Task: estimate the HSE06 + spin-orbit coupling result for electrons in K4UO5 [P-1] (remark: The electrons are so heavy that they may hop rather than move in bands, which the calculation assumes).
Answer: S (600 K, doping 1e+18 cm⁻³) -762 μV/K, S (600 K, doping 1e+19 cm⁻³) -564 μV/K, S (600 K, doping 1e+20 cm⁻³) -364 μV/K and S (600 K, doping 1e+21 cm⁻³) -156 μV/K

Q: What does HSE06 + spin-orbit coupling give for electron transport in cubic CsI (cesium iodide) [Fm-3m]?
A: The S (600 K, doping 1e+18 cm⁻³) is -450 μV/K, the S (600 K, doping 1e+19 cm⁻³) is -257 μV/K and the S (600 K, doping 1e+20 cm⁻³) is -104 μV/K.

Q: What does HSE06 + spin-orbit coupling give for holes in MgAlO(PO4) [P21/c]?
A: The S (600 K, doping 1e+18 cm⁻³) is 802 μV/K, the S (600 K, doping 1e+19 cm⁻³) is 604 μV/K, the S (600 K, doping 1e+20 cm⁻³) is 406 μV/K and the S (600 K, doping 1e+21 cm⁻³) is 212 μV/K.

Q: What does r²SCAN + spin-orbit coupling give for electron transport in monoclinic ZnSiAsP [Cc]?
A: The S (600 K, doping 1e+18 cm⁻³) is -572 μV/K, the S (600 K, doping 1e+19 cm⁻³) is -377 μV/K, the S (600 K, doping 1e+20 cm⁻³) is -199 μV/K and the S (600 K, doping 1e+21 cm⁻³) is -70 μV/K.

Task: estimate the HSE06 + spin-orbit coupling result for electron transport in orthorhombic Sr2Nb2O7 (strontium pyroniobate) [Cmcm].
Answer: S (600 K, doping 1e+18 cm⁻³) -572 μV/K, S (600 K, doping 1e+19 cm⁻³) -375 μV/K, S (600 K, doping 1e+20 cm⁻³) -189 μV/K and S (600 K, doping 1e+21 cm⁻³) -78 μV/K

Q: What does r²SCAN + spin-orbit coupling give for electron transport in monoclinic CuAuTeSe3 [P21/m] (remark: The undoped crystal's own electrons and holes change the coefficient by 10 μV/K or more up to 10¹⁹ per cm³ at 300 K, up to 10²⁰ at 600 K and up to 10²⁰ at 900 K, and the second set's often at heavier doping and lower temperature too. Those values hang on the gap, and on giving electrons and holes the same relaxation time. r2SCAN usually makes a gap too narrow. HSE06 gives these bands a gap of 0.37 eV)?
A: The S (600 K, doping 1e+18 cm⁻³) is -17 μV/K, the S (600 K, doping 1e+19 cm⁻³) is -51 μV/K and the S (600 K, doping 1e+20 cm⁻³) is -125 μV/K.

Task: estimate the HSE06 + spin-orbit coupling result for valence-band holes in rhombohedral Rb2PbCr2O8 [R-3m] (remark: The holes are so heavy that they may hop rather than move in bands, which the calculation assumes).
Answer: S (600 K, doping 1e+18 cm⁻³) 811 μV/K, S (600 K, doping 1e+19 cm⁻³) 613 μV/K, S (600 K, doping 1e+20 cm⁻³) 414 μV/K and S (600 K, doping 1e+21 cm⁻³) 212 μV/K

Task: estimate the HSE06 + spin-orbit coupling result for holes in YZnSn [P63/mmc].
Answer: S (600 K, doping 1e+18 cm⁻³) -20 μV/K, S (600 K, doping 1e+19 cm⁻³) -20 μV/K, S (600 K, doping 1e+20 cm⁻³) -19 μV/K and S (600 K, doping 1e+21 cm⁻³) -6 μV/K

Q: What does HSE06 + spin-orbit coupling give for valence-band holes in orthorhombic BaAl2Si2 [Pnma]?
A: The S (600 K, doping 1e+18 cm⁻³) is -4 μV/K, the S (600 K, doping 1e+19 cm⁻³) is 0 μV/K, the S (600 K, doping 1e+20 cm⁻³) is 28 μV/K and the S (600 K, doping 1e+21 cm⁻³) is 49 μV/K.

Task: estimate the HSE06 + spin-orbit coupling result for valence-band holes in orthorhombic Rb2CrO4 (rubidium chromate) [Pnma] (remark: The holes are so heavy that they may hop rather than move in bands, which the calculation assumes).
Answer: S (600 K, doping 1e+18 cm⁻³) 848 μV/K, S (600 K, doping 1e+19 cm⁻³) 649 μV/K, S (600 K, doping 1e+20 cm⁻³) 451 μV/K and S (600 K, doping 1e+21 cm⁻³) 253 μV/K

Task: estimate the r²SCAN + spin-orbit coupling result for electrons in NH4Ga(NH3)F4 [C2/m].
Answer: S (600 K, doping 1e+18 cm⁻³) -497 μV/K, S (600 K, doping 1e+19 cm⁻³) -302 μV/K and S (600 K, doping 1e+20 cm⁻³) -126 μV/K

Task: estimate the r²SCAN + spin-orbit coupling result for electrons in SbS2 [C2/m].
Answer: S (600 K, doping 1e+18 cm⁻³) -601 μV/K, S (600 K, doping 1e+19 cm⁻³) -402 μV/K, S (600 K, doping 1e+20 cm⁻³) -206 μV/K and S (600 K, doping 1e+21 cm⁻³) -64 μV/K

Task: estimate the r²SCAN + spin-orbit coupling result for valence-band holes in rhombohedral YInO3 (yttrium indium oxide) [R-3c].
Answer: S (600 K, doping 1e+18 cm⁻³) 793 μV/K, S (600 K, doping 1e+19 cm⁻³) 595 μV/K, S (600 K, doping 1e+20 cm⁻³) 396 μV/K and S (600 K, doping 1e+21 cm⁻³) 201 μV/K

Task: estimate the HSE06 + spin-orbit coupling result for electron transport in orthorhombic BaAu2GeTe4 [I222].
Answer: S (600 K, doping 1e+18 cm⁻³) 4 μV/K, S (600 K, doping 1e+19 cm⁻³) -101 μV/K and S (600 K, doping 1e+20 cm⁻³) -85 μV/K

Task: estimate the HSE06 + spin-orbit coupling result for electron transport in monoclinic Li3SbO4 (lithium orthoantimonate) [P2/c].
Answer: S (600 K, doping 1e+18 cm⁻³) -511 μV/K, S (600 K, doping 1e+19 cm⁻³) -315 μV/K and S (600 K, doping 1e+20 cm⁻³) -138 μV/K

Task: estimate the r²SCAN + spin-orbit coupling result for valence-band holes in orthorhombic Ca2LaTaN4 [Pmn21].
Answer: S (600 K, doping 1e+18 cm⁻³) 728 μV/K, S (600 K, doping 1e+19 cm⁻³) 530 μV/K, S (600 K, doping 1e+20 cm⁻³) 333 μV/K and S (600 K, doping 1e+21 cm⁻³) 154 μV/K

Task: estimate the r²SCAN + spin-orbit coupling result for electrons in ZrPN3 [C2/c].
Answer: S (600 K, doping 1e+18 cm⁻³) -670 μV/K, S (600 K, doping 1e+19 cm⁻³) -472 μV/K, S (600 K, doping 1e+20 cm⁻³) -276 μV/K and S (600 K, doping 1e+21 cm⁻³) -93 μV/K

Task: estimate the r²SCAN + spin-orbit coupling result for valence-band holes in orthorhombic In2TiO5 (indium titanate) [Pnma] (remark: The holes are so heavy that they may hop rather than move in bands, which the calculation assumes).
Answer: S (600 K, doping 1e+18 cm⁻³) 862 μV/K, S (600 K, doping 1e+19 cm⁻³) 664 μV/K, S (600 K, doping 1e+20 cm⁻³) 466 μV/K and S (600 K, doping 1e+21 cm⁻³) 269 μV/K

Q: What does r²SCAN + spin-orbit coupling give for valence-band holes in tetragonal AgBiCr4O14 [I4] (remark: The holes are so heavy that they may hop rather than move in bands, which the calculation assumes)?
A: The S (600 K, doping 1e+18 cm⁻³) is 784 μV/K, the S (600 K, doping 1e+19 cm⁻³) is 586 μV/K, the S (600 K, doping 1e+20 cm⁻³) is 387 μV/K and the S (600 K, doping 1e+21 cm⁻³) is 182 μV/K.

Task: estimate the r²SCAN + spin-orbit coupling result for valence-band holes in trigonal PbBi4Te7 [P-3m1] (remark: The undoped crystal's own electrons and holes change the coefficient by 10 μV/K or more up to 10¹⁹ per cm³ at 300 K, up to 10²⁰ at 600 K and up to 10²⁰ at 900 K, and the second set's often at heavier doping and lower temperature too. Those values hang on the gap, and on giving electrons and holes the same relaxation time. r2SCAN usually makes a gap too narrow. HSE06 gives these bands a gap of 0.07 eV).
Answer: S (600 K, doping 1e+19 cm⁻³) 77 μV/K and S (600 K, doping 1e+20 cm⁻³) 162 μV/K

Q: What does HSE06 + spin-orbit coupling give for holes in Ag2CdSiTe4 [I-42m]?
A: The S (600 K, doping 1e+18 cm⁻³) is 540 μV/K, the S (600 K, doping 1e+19 cm⁻³) is 348 μV/K, the S (600 K, doping 1e+20 cm⁻³) is 184 μV/K and the S (600 K, doping 1e+21 cm⁻³) is 84 μV/K.

Task: estimate the HSE06 + spin-orbit coupling result for valence-band holes in orthorhombic In2Ga3As3S3 [Pmm2].
Answer: S (600 K, doping 1e+18 cm⁻³) 502 μV/K, S (600 K, doping 1e+19 cm⁻³) 305 μV/K, S (600 K, doping 1e+20 cm⁻³) 127 μV/K and S (600 K, doping 1e+21 cm⁻³) 80 μV/K

Q: What does HSE06 + spin-orbit coupling give for valence-band holes in triclinic Sr3Ga4O9 [P-1] (remark: The holes are so heavy that they may hop rather than move in bands, which the calculation assumes)?
A: The S (600 K, doping 1e+18 cm⁻³) is 784 μV/K, the S (600 K, doping 1e+19 cm⁻³) is 586 μV/K, the S (600 K, doping 1e+20 cm⁻³) is 388 μV/K and the S (600 K, doping 1e+21 cm⁻³) is 192 μV/K.

Q: What does r²SCAN + spin-orbit coupling give for electron transport in monoclinic barium bismuthate [C2/m] (remark: The undoped crystal's own electrons and holes change the coefficient by 10 μV/K or more up to 10¹⁸ per cm³ at 300 K, up to 10¹⁹ at 600 K and up to 10²⁰ at 900 K, and the second set's often at heavier doping and lower temperature too. Those values hang on the gap, and on giving electrons and holes the same relaxation time. r2SCAN usually makes a gap too narrow. HSE06 gives these bands a gap of 0.59 eV)?
A: The S (600 K, doping 1e+18 cm⁻³) is -79 μV/K, the S (600 K, doping 1e+19 cm⁻³) is -167 μV/K and the S (600 K, doping 1e+20 cm⁻³) is -136 μV/K.

Task: estimate the r²SCAN + spin-orbit coupling result for electrons in KAs4O6Br [P6/mmm].
Answer: S (600 K, doping 1e+18 cm⁻³) -704 μV/K, S (600 K, doping 1e+19 cm⁻³) -506 μV/K, S (600 K, doping 1e+20 cm⁻³) -313 μV/K and S (600 K, doping 1e+21 cm⁻³) -142 μV/K

Task: estimate the r²SCAN + spin-orbit coupling result for electron transport in monoclinic Cu2In2Se3S [C2] (remark: The undoped crystal's own electrons and holes change the coefficient by 10 μV/K or more up to 10¹⁸ per cm³ at 600 K and up to 10¹⁹ at 900 K, and the second set's often at heavier doping and lower temperature too. Those values hang on the gap, and on giving electrons and holes the same relaxation time. r2SCAN usually makes a gap too narrow. HSE06 gives these bands a gap of 0.85 eV).
Answer: S (600 K, doping 1e+18 cm⁻³) -110 μV/K and S (600 K, doping 1e+19 cm⁻³) -98 μV/K

Q: What does HSE06 + spin-orbit coupling give for valence-band holes in monoclinic CaBi2O4 [C2/m]?
A: The S (600 K, doping 1e+18 cm⁻³) is 779 μV/K, the S (600 K, doping 1e+19 cm⁻³) is 580 μV/K, the S (600 K, doping 1e+20 cm⁻³) is 383 μV/K and the S (600 K, doping 1e+21 cm⁻³) is 192 μV/K.

Task: estimate the HSE06 + spin-orbit coupling result for electron transport in rhombohedral HgCd2O3 [R-3m].
Answer: S (600 K, doping 1e+18 cm⁻³) -394 μV/K, S (600 K, doping 1e+19 cm⁻³) -205 μV/K and S (600 K, doping 1e+20 cm⁻³) -67 μV/K

Q: What does r²SCAN + spin-orbit coupling give for valence-band holes in monoclinic Ba5Nb2O9(O2) [C2/c]?
A: The S (600 K, doping 1e+18 cm⁻³) is 706 μV/K, the S (600 K, doping 1e+19 cm⁻³) is 507 μV/K, the S (600 K, doping 1e+20 cm⁻³) is 308 μV/K and the S (600 K, doping 1e+21 cm⁻³) is 105 μV/K.

Q: What does r²SCAN + spin-orbit coupling give for valence-band holes in tetragonal ThGeS [I4/mmm] (remark: The undoped crystal's own electrons and holes change the coefficient by 10 μV/K or more up to 10²¹ per cm³ at 300 K, up to 10²¹ at 600 K and up to 10²¹ at 900 K, and the second set's often at heavier doping and lower temperature too. Those values hang on the overlap, and on giving electrons and holes the same relaxation time. r2SCAN can close a real gap. HSE06 gives these bands no gap)?
A: The S (600 K, doping 1e+19 cm⁻³) is 53 μV/K and the S (600 K, doping 1e+20 cm⁻³) is 50 μV/K.

Task: estimate the HSE06 + spin-orbit coupling result for electron transport in monoclinic Na(C2H5O2N)(NO3) (glycine sodium nitrate) [Cc].
Answer: S (600 K, doping 1e+18 cm⁻³) -743 μV/K, S (600 K, doping 1e+19 cm⁻³) -545 μV/K, S (600 K, doping 1e+20 cm⁻³) -346 μV/K and S (600 K, doping 1e+21 cm⁻³) -149 μV/K

Task: estimate the HSE06 + spin-orbit coupling result for holes in Cu2BeSnSe4 [I-4].
Answer: S (600 K, doping 1e+18 cm⁻³) 631 μV/K, S (600 K, doping 1e+19 cm⁻³) 434 μV/K, S (600 K, doping 1e+20 cm⁻³) 247 μV/K and S (600 K, doping 1e+21 cm⁻³) 109 μV/K